## Zr$_{2}$CS MAX phase
r2SCAN, for the best-conducting or the mean polarisation results
remark: above a zero of ε1 at 2.79 eV that is too damped to count
energy of the first plasmon for the polarisation of highest conductivity or averaged over polarisations: 20.79 eV

## Ba2C3 in I-43d
r2SCAN, for the best-conducting or the mean polarisation results
energy of the first plasmon for the polarisation of highest conductivity or averaged over polarisations: 2.02 eV

## orthorhombic Ag$_{4}$SrSi$_{2}$ in Cmmm
r2SCAN, for the best-conducting or the mean polarisation results
remark: above a zero of ε1 at 7.95 eV that is too damped to count
energy of the first plasmon for the polarisation of highest conductivity or averaged over polarisations: 11.43 eV

## orthorhombic IrRh$_{5}$RuV in Immm
r2SCAN, for the best-conducting or the mean polarisation results
energy of the first plasmon for the polarisation of highest conductivity or averaged over polarisations: 9.41 eV

## monoclinic InSr$_{2}$Ge in P2$_{1}$/m
r2SCAN, for the best-conducting or the mean polarisation results
remark: above a zero of ε1 at 0.81 eV that is too damped to count
energy of the first plasmon for the polarisation of highest conductivity or averaged over polarisations: 11.46 eV